| compound | space group | theory | result |
|---|---|---|---|
| tetragonal CaRuRhSi2 | I-4m2 | r²SCAN | first-neighbor distance r(Rh–Si) 2.37 angstrom; first-neighbor distance r(Ru–Si) 2.37 angstrom; first-neighbor distance r(Ca–Si) 3.20 angstrom |
| monoclinic CuNi3O4 | C2/m | r2SCAN+U | largest atomic magnetic moment 1.66 μ_B; saturation magnetization 0.00 T; ferromagnetic stabilization energy relative to the lowest competing magnetic order -52 meV per magnetic atom |